DFT results

| crystal | symmetry | case | method | remark | result | observed |
|---|---|---|---|---|---|---|
| Al$_6$GaAg | P4/mmm | - | DFT (r2SCAN) | - | resistivity times mean free path along worst axis 7.48 ×10⁻¹⁶ Ω m² | - |
| Sb$_8$Se$_9$S$_3$ | P-1 | CB electrons | r2SCAN + spin-orbit coupling | The undoped crystal's own electrons and holes change the coefficient by 10 μV/K or more up to 10¹⁸ per cm³ at 900 K, and the second set's often at heavier doping and lower temperature too. Those values hang on the gap, and on giving electrons and holes the same relaxation time. r2SCAN usually makes a gap too narrow. In the DFT code and without spin-orbit coupling, HSE06 gives these bands a gap of 1.48 eV | Seebeck coefficient at 300 K (doping 1e+18 per cm³) -501 μV/K; Seebeck coefficient at 300 K (doping 1e+19 per cm³) -304 μV/K; Seebeck coefficient at 300 K (doping 1e+20 per cm³) -121 μV/K; Seebeck coefficient at 300 K (doping 1e+21 per cm³) -22 μV/K | - |
| ZrTaW2Ge2 | P4mm | - | DFT-PBEsol | - | lowest optical phonon at the zone centre (negative if imaginary) 84.14 cm⁻¹ | - |
| C$_{14}$H$_{10}$N$_6$S$_4$Zn | P2$_1$2$_1$2 | N vacancy, 4c (0.11, 0.05, 0.4) | r2SCAN+rVV10 with HSE06 band edges | further charges may be stable | unpaired electrons (charge +1) 0.00; unpaired electrons (charge 0) 1 | - |
| Fe2Al3Si | Fd-3m | neutral Al vacancy, Al-rich | DFT (r2SCAN) | ends as Fe on Al's site beside a vacancy of Fe | unrelaxed formation energy 1.74 eV; change of net moment 1.2 μB | - |
| C38-type AlMnGe | - | - | r2SCAN+rVV10 | - | net moment 0.79 μB/atom | saturation moment per atom 0.567 μB (Cu2Sb type) |
| GaLaOS$_2$ | Pca2$_1$ | - | hybrid DFT (HSE06) | - | electronic permittivity 5.17; refractive index 2.27; birefringence 0.069; reflectance below the gap 0.151; electronic polarisability 14.0 Å³ per formula unit | - |
| Ag$_2$MnB$_2$O$_6$ | R-3 | - | r2SCAN+U shifted to the HSE06 gap | - | refractive index at 589 nm (across c) 2.55; refractive index at 589 nm (along c) 2.36 | - |